Simulation summary

Cu$_{2}$InAlSe$_{4}$ [I$\bar{4}$2m, #121], Mg substitutional on Cu by HSE06 => transition level above valence band (+1/0) 1.16 eV, transition level below conduction band (+1/0) 0.01 eV
Na$_{2}$BiInO$_{4}$ [P2/m, #10] by r2SCAN shifted to the HSE06 gap => refractive index at long wavelengths 2.12, electronic permittivity 4.47, refractive index at 589 nm 2.21, birefringence at long wavelengths 0.162, birefringence at 589 nm 0.183, Abbe number 16
CsScS$_{2}$ [P6$_{3}$/mmc, #194] by PBEsol => formation energy -1.78 eV per atom
amorphous silicon calcium oxynitride (Si$_{0.77}$Ca$_{0.23}$O$_{1.332}$N$_{0.292}$) by r2SCAN+rVV10 (remark: a learned potential made the glass) => harmonic heat capacity (500 K) 0.933 J/(g K), harmonic heat capacity (600 K) 0.990 J/(g K)
CrMnPt$_{2}$ [Pmmm, #47] by r2SCAN => log moment slope with log volume 0.65, hydrostatic bulk modulus 185 GPa
RbH$_{2}$PO$_{3}$ [P2$_{1}$/c, #14], (010) facet, terminated by a half layer of H over O (out of H$_{2}$O), RbO, P, O, 2 H (out of H$_{2}$O), O, a half layer of H and RbO, from the bulk band edges by r2SCAN => surface electron affinity -0.73 eV
W3Nb [Cmcm] by PET-OMat-S (machine-learned potential) (remark: without LO-TO splitting) => highest zone-center phonon frequency 258 cm⁻¹
BaSe2S [P-421m], -3% uniaxial strain along [100] by HSE06 => lowest optical phonon at the zone centre (negative if imaginary) 61.30 cm⁻¹
Ca$_{2}$RuPdSn$_{4}$ [Amm2, #38] by r2SCAN => elastic constant (C44) 33.1 GPa, elastic constant (C55) 40.5 GPa, elastic constant (C66) 64.8 GPa
In0.125Al0.875N/GaN on GaN(0001) by HSE06+SOC => electron barrier from the first layer into the second -0.651 eV, calculated first layer's gap 4.338 eV, calculated second layer's gap 3.223 eV
cubic BaSnO$_{3}$, P substitutional on Sn, 1 of 8 replaced by LDA (remark: doubtful) => net spin moment of the cell 0.000 μB, largest spin moment on one atom 0.000 μB
Ba$_{2}$ZnSb$_{2}$ [Ibam, #72], Ba-site vacancy, in the growth environment that most promotes this defect by r2SCAN+rVV10 with HSE06 band edges => formation energy with Fermi level at valence band top (charge 0) 1.94 eV, formation energy with Fermi level at valence band top (charge -1) 1.96 eV, formation energy with Fermi level at valence band top (charge -2) 2.04 eV
Sc2RhPt [P4/mmm] by r2SCAN => mean Bader basin volume (Sc) 10.1 Å³, mean Bader basin volume (Rh) 23.1 Å³, mean Bader basin volume (Pt) 25.3 Å³
Ga2TeSe, sheet, two layers, turned 180°, Se over Te by rev-vdW-DF2 => calculated smallest direct gap 0.776 eV
Sr$_{3}$Ga$_{4}$ [Cmcm, #63] by r2SCAN => states at the Fermi level per eV per atom of its element (Sr 4d) 0.51, states at the Fermi level per eV per atom of its element (Ga 4s) 0.044, states at the Fermi level per eV per atom of its element (Ga 4p) 0.48
V6InGe [Pm-3] by r2SCAN+SOC => orbital moments (spins along [111], V) -0.020 μB, orbital moments (spins along [2 −1 −1], V) -0.021 μB
SnS$_{2}$O$_{6}$F$_{2}$ [P2$_{1}$/c, #14] by r2SCAN+rVV10 => mean Bader charge (Sn) 1.66 e, mean Bader charge (S) 4.08 e, mean Bader charge (O) -1.39 e, mean Bader charge (F) -0.73 e
ErAs/AlGaAs$_{2}$(001) by r2SCAN with HSE06 band edges (remark: this method failed a lab check: a barrier's change between two contacts on one III–V crystal; this method failed a lab check: a barrier's change between two nitrides or other such compounds on Si or Ge; 4f levels left out) => electron barrier 1.34 eV, hole barrier 0.40 eV
vertical GeH/ZrNCl heterostructure of monolayers by r2SCAN+rVV10 with HSE06 band edges (remark: this method failed a lab check: barrier for holes) => hole barrier from the lower sheet into the upper -2.28 eV
Pd$_{4}$Au$_{2}$Zn$_{3}$ [C2/m, #12] by r2SCAN => reflectance (450 nm) 53 %, reflectance (550 nm) 59 %, reflectance (633 nm) 64 %, reflectance (650 nm) 64 %
La$_{2}$CoGaC [P4/mmm, #123] by r2SCAN => formation energy -0.35 eV per atom
Na$_{2}$BaCuV$_{2}$O$_{8}$ [C2/c, #15], at a temperature of 300 K by r2SCAN => lattice thermal conductivity (a) 2.0 W/(m K), lattice thermal conductivity (b) 1.5 W/(m K), lattice thermal conductivity (c) 1.9 W/(m K)
alpha-Ti$_{3}$AlC$_{2}$, shear strain of +1.5% between the [1$\bar{1}$00] and [0001] directions by PBEsol => density of states within about 0.4 eV of the Fermi level 0.323 states/eV per atom, energy relative to the unstrained cell 1.092 meV/atom, shear stress 1.892 GPa
Zr$_{2}$Sb [Pnma, #62] by r2SCAN => reflectance (450 nm) 45 %, reflectance (550 nm) 47 %, reflectance (633 nm) 50 %, reflectance (650 nm) 50 %